DFT results

crystal	space group	functional	net magnetic moment [μB per formula unit]
ThGe2	Cmmm, orthorhombic	DFT (r2SCAN)	0.00